Calculated properties

Calculations on Ga2SnTe in I-42d with derived from AMSET without the carriers' screening of phonons (r²SCAN's bands fitted to HSE06's, with spin-orbit coupling), and from the phonons' Boltzmann equation (r²SCAN+rVV10) yield a p-type zT_max at 600 K with κ_lat extrapolated from 300 K of 0.394.

Calculations on K2CuNbS4 in Fddd with derived from AMSET without the carriers' screening of phonons (r²SCAN's bands fitted to HSE06's, with spin-orbit coupling), and from the phonons' Boltzmann equation (r²SCAN+rVV10) yield a p-type zT_max at 600 K with κ_lat extrapolated from 300 K of 0.433.